Formula	Space group	Case	Theory	Remark	Surface HSE06 ionization potential [eV]	HSE06 electron affinity of the most stable surface [eV]
NaGaTe2	I-42d	(110) surface	HSE06, as a correction to r²SCAN+rVV10	about 0.5 eV more on a face of like energy	5.15	2.75